Simulation summary

- In2GeS (space group I-42d), holes in the valence band: r2SCAN + spin-orbit coupling (remark: The undoped crystal's own electrons and holes change the coefficient by 10 μV/K or more up to 10¹⁹ per cm³ at 600 K and up to 10²⁰ at 900 K, and the second set's often at heavier doping and lower temperature too. Those values, of which some even have their sign reversed, hang on the gap, and on giving electrons and holes the same relaxation time. r2SCAN usually makes a gap too narrow. HSE06 gives these bands a gap of 0.70 eV) Seebeck coefficient at 900 K (doping 1e+18 per cm³) -142 μV/K, Seebeck coefficient at 900 K (doping 1e+19 per cm³) 110 μV/K, Seebeck coefficient at 900 K (doping 1e+20 per cm³) 376 μV/K, Seebeck coefficient at 900 K (doping 1e+21 per cm³) 195 μV/K
- BaLaCuSe3 (space group Cmcm), n-type carriers: HSE06 + spin-orbit coupling Seebeck coefficient at 900 K (doping 1e+18 per cm³) -566 μV/K, Seebeck coefficient at 900 K (doping 1e+19 per cm³) -369 μV/K, Seebeck coefficient at 900 K (doping 1e+20 per cm³) -183 μV/K
- SrAu2O4 (space group I41/a), holes: r2SCAN + spin-orbit coupling Seebeck coefficient at 900 K (doping 1e+18 per cm³) 869 μV/K, Seebeck coefficient at 900 K (doping 1e+19 per cm³) 671 μV/K, Seebeck coefficient at 900 K (doping 1e+20 per cm³) 473 μV/K, Seebeck coefficient at 900 K (doping 1e+21 per cm³) 278 μV/K
- CaRh2Si2 (space group I4/mmm), n-type carriers: HSE06 + spin-orbit coupling Seebeck coefficient at 900 K (doping 1e+18 per cm³) 3 μV/K, Seebeck coefficient at 900 K (doping 1e+19 per cm³) 3 μV/K, Seebeck coefficient at 900 K (doping 1e+20 per cm³) 3 μV/K, Seebeck coefficient at 900 K (doping 1e+21 per cm³) 4 μV/K
- BiAuOS (space group C2/m), holes in the valence band: r2SCAN + spin-orbit coupling (remark: The undoped crystal's own electrons and holes change the coefficient by 10 μV/K or more up to 10²⁰ per cm³ at 300 K, up to 10²⁰ at 600 K and up to 10²⁰ at 900 K, and the second set's often at heavier doping and lower temperature too. Those values hang on the overlap, and on giving electrons and holes the same relaxation time. r2SCAN can close a real gap. HSE06 gives these bands a gap of 0.03 eV) Seebeck coefficient at 900 K (doping 1e+18 per cm³) 46 μV/K, Seebeck coefficient at 900 K (doping 1e+19 per cm³) 50 μV/K, Seebeck coefficient at 900 K (doping 1e+20 per cm³) 78 μV/K, Seebeck coefficient at 900 K (doping 1e+21 per cm³) 65 μV/K
- TlVO2(SO4)·3H2O (space group P21), holes in the valence band: r2SCAN + spin-orbit coupling (remark: The holes are so heavy that they may hop rather than move in bands, which the calculation assumes) Seebeck coefficient at 900 K (doping 1e+18 per cm³) 798 μV/K, Seebeck coefficient at 900 K (doping 1e+19 per cm³) 599 μV/K, Seebeck coefficient at 900 K (doping 1e+20 per cm³) 400 μV/K, Seebeck coefficient at 900 K (doping 1e+21 per cm³) 196 μV/K
- Ag2CdSnS4 (space group Pmn21), holes in the valence band: HSE06 + spin-orbit coupling Seebeck coefficient at 900 K (doping 1e+18 per cm³) 690 μV/K, Seebeck coefficient at 900 K (doping 1e+19 per cm³) 492 μV/K, Seebeck coefficient at 900 K (doping 1e+20 per cm³) 302 μV/K, Seebeck coefficient at 900 K (doping 1e+21 per cm³) 151 μV/K
- Li2BaMg(PO4)2 (space group P-3), holes in the valence band: HSE06 + spin-orbit coupling Seebeck coefficient at 900 K (doping 1e+18 per cm³) 864 μV/K, Seebeck coefficient at 900 K (doping 1e+19 per cm³) 665 μV/K, Seebeck coefficient at 900 K (doping 1e+20 per cm³) 467 μV/K, Seebeck coefficient at 900 K (doping 1e+21 per cm³) 268 μV/K
- Ca2BiIrO8 (space group Cmmm), n-type carriers: r2SCAN + spin-orbit coupling (remark: The undoped crystal's own electrons and holes change the coefficient by 10 μV/K or more up to 10¹⁸ per cm³ at 300 K, up to 10²⁰ at 600 K and up to 10²¹ at 900 K, and the second set's often at heavier doping and lower temperature too. Those values, of which some even have their sign reversed, hang on the gap, and on giving electrons and holes the same relaxation time. r2SCAN usually makes a gap too narrow. HSE06 gives these bands a gap of 1.25 eV) Seebeck coefficient at 900 K (doping 1e+18 per cm³) 204 μV/K, Seebeck coefficient at 900 K (doping 1e+19 per cm³) 197 μV/K, Seebeck coefficient at 900 K (doping 1e+20 per cm³) 95 μV/K, Seebeck coefficient at 900 K (doping 1e+21 per cm³) -174 μV/K
- Ag3TiF7 (space group R3m), holes in the valence band: HSE06 + spin-orbit coupling (remark: The holes are so heavy that they may hop rather than move in bands, which the calculation assumes) Seebeck coefficient at 900 K (doping 1e+18 per cm³) 913 μV/K, Seebeck coefficient at 900 K (doping 1e+19 per cm³) 714 μV/K, Seebeck coefficient at 900 K (doping 1e+20 per cm³) 516 μV/K, Seebeck coefficient at 900 K (doping 1e+21 per cm³) 316 μV/K
- CsAlH4 (space group Pnma), n-type carriers: HSE06 + spin-orbit coupling Seebeck coefficient at 900 K (doping 1e+18 per cm³) -761 μV/K, Seebeck coefficient at 900 K (doping 1e+19 per cm³) -563 μV/K, Seebeck coefficient at 900 K (doping 1e+20 per cm³) -364 μV/K, Seebeck coefficient at 900 K (doping 1e+21 per cm³) -167 μV/K
- Al4SiO8 (space group C2/m), holes in the valence band: HSE06 + spin-orbit coupling (remark: The holes are so heavy that they may hop rather than move in bands, which the calculation assumes) Seebeck coefficient at 900 K (doping 1e+18 per cm³) 803 μV/K, Seebeck coefficient at 900 K (doping 1e+19 per cm³) 604 μV/K, Seebeck coefficient at 900 K (doping 1e+20 per cm³) 406 μV/K, Seebeck coefficient at 900 K (doping 1e+21 per cm³) 208 μV/K
- Ag2CuPO4 (space group P1), n-type carriers: r2SCAN + spin-orbit coupling (remark: The undoped crystal's own electrons and holes change the coefficient by 10 μV/K or more up to 10¹⁸ per cm³ at 600 K and up to 10¹⁹ at 900 K, and the second set's often at heavier doping and lower temperature too. Those values hang on the gap, and on giving electrons and holes the same relaxation time. r2SCAN usually makes a gap too narrow. HSE06 gives these bands a gap of 1.60 eV) Seebeck coefficient at 900 K (doping 1e+18 per cm³) -307 μV/K, Seebeck coefficient at 900 K (doping 1e+19 per cm³) -368 μV/K, Seebeck coefficient at 900 K (doping 1e+20 per cm³) -242 μV/K, Seebeck coefficient at 900 K (doping 1e+21 per cm³) -78 μV/K
- TiAsTe (space group Immm), holes in the valence band: HSE06 + spin-orbit coupling Seebeck coefficient at 900 K (doping 1e+18 per cm³) 4 μV/K, Seebeck coefficient at 900 K (doping 1e+19 per cm³) 5 μV/K, Seebeck coefficient at 900 K (doping 1e+20 per cm³) 14 μV/K, Seebeck coefficient at 900 K (doping 1e+21 per cm³) 56 μV/K
- AlSiP3 (space group Pnma), n-type carriers: HSE06 + spin-orbit coupling Seebeck coefficient at 900 K (doping 1e+18 per cm³) -472 μV/K, Seebeck coefficient at 900 K (doping 1e+19 per cm³) -352 μV/K, Seebeck coefficient at 900 K (doping 1e+20 per cm³) -170 μV/K
- IrP3O9 (space group P-1), n-type carriers: HSE06 + spin-orbit coupling Seebeck coefficient at 900 K (doping 1e+18 per cm³) -765 μV/K, Seebeck coefficient at 900 K (doping 1e+19 per cm³) -566 μV/K, Seebeck coefficient at 900 K (doping 1e+20 per cm³) -368 μV/K, Seebeck coefficient at 900 K (doping 1e+21 per cm³) -173 μV/K
- ordered Cd0.5Zn0.5Te (space group Cm), holes in the valence band: HSE06 + spin-orbit coupling Seebeck coefficient at 900 K (doping 1e+18 per cm³) 614 μV/K, Seebeck coefficient at 900 K (doping 1e+19 per cm³) 417 μV/K, Seebeck coefficient at 900 K (doping 1e+20 per cm³) 231 μV/K, Seebeck coefficient at 900 K (doping 1e+21 per cm³) 80 μV/K
- CuAl(SO4)2 (space group C2/m), n-type carriers: r2SCAN + spin-orbit coupling Seebeck coefficient at 900 K (doping 1e+18 per cm³) -581 μV/K, Seebeck coefficient at 900 K (doping 1e+19 per cm³) -384 μV/K, Seebeck coefficient at 900 K (doping 1e+20 per cm³) -195 μV/K, Seebeck coefficient at 900 K (doping 1e+21 per cm³) -55 μV/K
- Pt2S3 (space group R-3m), n-type carriers: HSE06 + spin-orbit coupling Seebeck coefficient at 900 K (doping 1e+18 per cm³) 15 μV/K, Seebeck coefficient at 900 K (doping 1e+19 per cm³) 15 μV/K, Seebeck coefficient at 900 K (doping 1e+20 per cm³) 15 μV/K, Seebeck coefficient at 900 K (doping 1e+21 per cm³) 18 μV/K
- Ca3LaRhO6 (space group R-3c), electrons: HSE06 + spin-orbit coupling Seebeck coefficient at 900 K (doping 1e+18 per cm³) -848 μV/K, Seebeck coefficient at 900 K (doping 1e+19 per cm³) -650 μV/K, Seebeck coefficient at 900 K (doping 1e+20 per cm³) -451 μV/K, Seebeck coefficient at 900 K (doping 1e+21 per cm³) -251 μV/K
- Sr2YAlS5 (space group Cmc21), n-type carriers: r2SCAN + spin-orbit coupling Seebeck coefficient at 900 K (doping 1e+18 per cm³) -579 μV/K, Seebeck coefficient at 900 K (doping 1e+19 per cm³) -381 μV/K, Seebeck coefficient at 900 K (doping 1e+20 per cm³) -193 μV/K, Seebeck coefficient at 900 K (doping 1e+21 per cm³) -50 μV/K
- Sr6Y2Al4O15 (space group C2), holes: HSE06 + spin-orbit coupling (remark: The holes are so heavy that they may hop rather than move in bands, which the calculation assumes) Seebeck coefficient at 900 K (doping 1e+18 per cm³) 840 μV/K, Seebeck coefficient at 900 K (doping 1e+19 per cm³) 642 μV/K, Seebeck coefficient at 900 K (doping 1e+20 per cm³) 444 μV/K, Seebeck coefficient at 900 K (doping 1e+21 per cm³) 248 μV/K
- Mg2HgSe3 (space group Cc), n-type carriers: HSE06 + spin-orbit coupling Seebeck coefficient at 900 K (doping 1e+18 per cm³) -422 μV/K, Seebeck coefficient at 900 K (doping 1e+19 per cm³) -231 μV/K, Seebeck coefficient at 900 K (doping 1e+20 per cm³) -84 μV/K
- Sr2GeTe2S2 (space group P21/m), n-type carriers: HSE06 + spin-orbit coupling Seebeck coefficient at 900 K (doping 1e+18 per cm³) -556 μV/K, Seebeck coefficient at 900 K (doping 1e+19 per cm³) -369 μV/K, Seebeck coefficient at 900 K (doping 1e+20 per cm³) -186 μV/K, Seebeck coefficient at 900 K (doping 1e+21 per cm³) -81 μV/K
- double perovskite Ba2ScSbO6, n-type carriers: HSE06 + spin-orbit coupling Seebeck coefficient at 900 K (doping 1e+18 per cm³) -666 μV/K, Seebeck coefficient at 900 K (doping 1e+19 per cm³) -468 μV/K, Seebeck coefficient at 900 K (doping 1e+20 per cm³) -274 μV/K, Seebeck coefficient at 900 K (doping 1e+21 per cm³) -111 μV/K
- BaY2MgO5 (space group Immm), holes in the valence band: HSE06 + spin-orbit coupling Seebeck coefficient at 900 K (doping 1e+18 per cm³) 842 μV/K, Seebeck coefficient at 900 K (doping 1e+19 per cm³) 643 μV/K, Seebeck coefficient at 900 K (doping 1e+20 per cm³) 445 μV/K, Seebeck coefficient at 900 K (doping 1e+21 per cm³) 248 μV/K
- laurionite-type Sr(OH)I, holes in the valence band: HSE06 + spin-orbit coupling Seebeck coefficient at 900 K (doping 1e+18 per cm³) 775 μV/K, Seebeck coefficient at 900 K (doping 1e+19 per cm³) 576 μV/K, Seebeck coefficient at 900 K (doping 1e+20 per cm³) 378 μV/K, Seebeck coefficient at 900 K (doping 1e+21 per cm³) 184 μV/K
- HfSiO4 (space group I41/amd), n-type carriers: r2SCAN + spin-orbit coupling Seebeck coefficient at 900 K (doping 1e+18 per cm³) -853 μV/K, Seebeck coefficient at 900 K (doping 1e+19 per cm³) -655 μV/K, Seebeck coefficient at 900 K (doping 1e+20 per cm³) -456 μV/K, Seebeck coefficient at 900 K (doping 1e+21 per cm³) -257 μV/K
- SrGa2P2 (space group R-3m), holes in the valence band: r2SCAN + spin-orbit coupling (remark: The undoped crystal's own electrons and holes change the coefficient by 10 μV/K or more up to 10¹⁸ per cm³ at 600 K and up to 10¹⁹ at 900 K, and the second set's often at heavier doping and lower temperature too. Those values hang on the gap, and on giving electrons and holes the same relaxation time. r2SCAN usually makes a gap too narrow. HSE06 gives these bands a gap of 0.56 eV) Seebeck coefficient at 900 K (doping 1e+18 per cm³) 15 μV/K, Seebeck coefficient at 900 K (doping 1e+19 per cm³) 122 μV/K, Seebeck coefficient at 900 K (doping 1e+20 per cm³) 104 μV/K
- zircon-type TmVO4, n-type carriers: HSE06 hybrid DFT Seebeck coefficient at 900 K (doping 1e+18 per cm³) -655 μV/K, Seebeck coefficient at 900 K (doping 1e+19 per cm³) -457 μV/K, Seebeck coefficient at 900 K (doping 1e+20 per cm³) -264 μV/K, Seebeck coefficient at 900 K (doping 1e+21 per cm³) -100 μV/K
- AgNO3 phase II, holes in the valence band: r2SCAN + spin-orbit coupling Seebeck coefficient at 900 K (doping 1e+18 per cm³) 760 μV/K, Seebeck coefficient at 900 K (doping 1e+19 per cm³) 562 μV/K, Seebeck coefficient at 900 K (doping 1e+20 per cm³) 364 μV/K, Seebeck coefficient at 900 K (doping 1e+21 per cm³) 174 μV/K
- La4Ga2O9 (space group P21/c), holes: HSE06 hybrid DFT (remark: The holes are so heavy that they may hop rather than move in bands, which the calculation assumes) Seebeck coefficient at 900 K (doping 1e+18 per cm³) 851 μV/K, Seebeck coefficient at 900 K (doping 1e+19 per cm³) 653 μV/K, Seebeck coefficient at 900 K (doping 1e+20 per cm³) 454 μV/K, Seebeck coefficient at 900 K (doping 1e+21 per cm³) 256 μV/K